Calculated properties

When cubic LiSr4B3N6 in Im-3m, cubic is calculated with r2SCAN, the conduction-band density-of-states effective mass is 0.39 m_e, the 300 K effective density of conduction-band states NC is 6.2e+18 per cm³, the energy of the next conduction band above the lowest one is 0.85 eV, the valence-band hole effective mass is 0.91 m_e, the hole density-of-states effective mass is 1.8 m_e and the hole effective density of states (Nv) at 300 K is 6e+19 per cm³.

We ran HSE06 on hexagonal vanadium(IV) selenide in P63/mmc, hexagonal and found that its computed E_gap is 0.00 eV.